First-principles data

At the r²SCAN+rVV10 level, C6H14Cl2N2O2Pt (Pc, #7) shows an energy above hull (E_hull) of 320 meV/atom, a cohesive energy (E_coh) of 4.07 eV/atom, a ρ of 2.56 g/cc and an E_form (SOC) of -0.252 eV/atom.